With PBEsol, we obtain for PdNi2Sn4 [R-3m] a cell volume V (hexagonal axes) of 394.4 Å³ and a number of formula units Z of 3. Calculations on La2MgZrO6 [P21/c] with r2SCAN yield a cell volume V (20 atoms) of 265.2 Å³.